Computed values

Within r²SCAN, Cd₂B₂O₅ [P-1] is found to have a bulk modulus B of 110 GPa.